tetragonal Sr2Zn3Ga4Si (P-4m2, No. 115) (-1.6% biaxial strain in the (001) plane) was studied in PBEsol, where its average in-plane normal stress (+ tensile, − compressive) equals -1.454 GPa. monoclinic CoCu6Al7 (P2/m, No. 10) (+1.5% biaxial strain in the (001) plane) was studied in r2SCAN, where its average in-plane normal stress (+ tensile, − compressive) equals 2.095 GPa.